Simulation summary

According to r²SCAN, Rb5Li6B11O22 (space group C2) has an energy above the hull (EAH) of 2 meV per atom, an atomisation energy per atom of 5.77 eV per atom and a ρ of 2.87 g/cc.
At the r²SCAN level, AmTaF7 (space group P21/m) shows an energy above the hull (EAH) of 0.0 meV per atom, an atomisation energy per atom of 5.50 eV per atom, a ρ of 7.81 g/cc and a ΔEf with SOC of -3.658 eV per atom.
According to r²SCAN, LuCuS2 (space group Pnma) has an energy above the hull (EAH) of 0.0 meV per atom, an atomisation energy per atom of 5.09 eV per atom and a ρ of 6.38 g/cc.
At the r²SCAN level, 12H-Na2Ba6Cr2Ru2O17 shows an energy above the hull (EAH) of 0.0 meV per atom, an atomisation energy per atom of 5.25 eV per atom and a ρ of 5.50 g/cc.